Calculated properties

cubic Sn3As4 [P-43m], temperature: 900, bands: hse06, carriers: electrons, doping: 19 | strained cells' stresses (r2SCAN) | longitudinal modulus, as AMSET was given it 76 GPa
tetragonal ZnAg2SiTe4 [I-4], temperature: 900, bands: hse06, carriers: holes, doping: 19 | strained cells' stresses (r2SCAN+rVV10) | longitudinal modulus, as AMSET was given it 73 GPa